First-principles data

[MACE-MPA-0 (machine-learned potential)] ZnTaF6 in P312: unit-cell volume (Z = 1) = 116.4 Å³, volume per atom = 14.55 Å³
[PBE+U] CdZnCrO4 in P4322: unit-cell volume (28 atoms) = 334.9 Å³
[DFT-r2SCAN] 2H-ScCuO2: unit-cell volume = 102.6 Å³, number of atoms in the cell = 8
[MS2] TaNbWMo in F-43m: unit-cell volume = 264.6 Å³, number of atoms in the cell = 16, volume per atom = 16.54 Å³
[DFT-HSE06] CuPt-ordered GaAlAs2 in R3m: unit-cell volume (hexagonal axes) = 275.2 Å³, number of formula units Z = 3
[r2SCAN+rVV10] Cd4HgS4Se in Cm: unit-cell volume = 515.5 Å³, number of formula units Z = 2
[PET-OMat-S (machine-learned potential)] PtNiGeSi in P21/m: unit-cell volume (Z = 2) = 117.2 Å³, volume per atom = 14.65 Å³
[DFT-r2SCAN] Zr12In3Ga in P4/mmm: unit-cell volume = 349.1 Å³, number of formula units Z = 1
[r2SCAN+U] BeNiAl4O8 in Cmc21: unit-cell volume (Z = 4) = 487.8 Å³
[r2SCAN+rVV10] Ba4CdZnP4 in Cm: unit-cell volume = 596.2 Å³, number of formula units Z = 2, volume per atom = 29.81 Å³
[PET-OMat-S (machine-learned potential)] Pb3Zn2S2Se3 in R3m: unit-cell volume (hexagonal axes, 30 atoms) = 767.1 Å³
[DFT-PBEsol] hafnium nitride (HfN) in P-62m: unit-cell volume (Z = 3) = 75.10 Å³